Simulation summary

At the r2SCAN level, Zn4BeSe2Te3 (space group R3m) shows an E_f of -0.63 eV atom⁻¹.